Calculated properties

## NaCoNp2S4 (Cmcm)
r²SCAN results
energy above hull: 85 meV/atom
cohesive energy: 4.92 eV/atom
density: 6.15 g/cm³

## manganostibite (Mn7SbO12As)
r2SCAN+U results
energy above hull: 0.0 meV/atom
density: 5.01 g/cm³
formation energy with spin-orbit coupling: -1.928 eV/atom
experimental value: density 4.95 g/cm³ (manganostibite)

## Be2NaKF6 (C2/c)
r²SCAN results
energy above hull: 0.0 meV/atom
cohesive energy: 4.84 eV/atom
density: 2.64 g/cm³

## Cs8O3I2 (C2/m)
r2SCAN+rVV10 results
energy above hull: 82 meV/atom
cohesive energy: 2.71 eV/atom
density: 4.05 g/cm³
formation energy with spin-orbit coupling: -1.349 eV/atom

## Bi2RbCs2Cl9 (P321)
r2SCAN+rVV10 results
energy above hull: 15 meV/atom
cohesive energy: 3.15 eV/atom
density: 3.94 g/cm³
formation energy with spin-orbit coupling: -1.710 eV/atom

## C11H11CuN3O8 (P-1)
r2SCAN+rVV10 results
energy above hull: 289 meV/atom
cohesive energy: 4.89 eV/atom
density: 1.93 g/cm³

## C6H6N2O3 (P-1)
r2SCAN+rVV10 results
energy above hull: 199 meV/atom
cohesive energy: 5.02 eV/atom
density: 1.61 g/cm³

## In2Zn3Te6 (R3)
r2SCAN+rVV10 results
energy above hull: 19 meV/atom
cohesive energy: 2.78 eV/atom
density: 5.71 g/cm³
formation energy with spin-orbit coupling: -0.469 eV/atom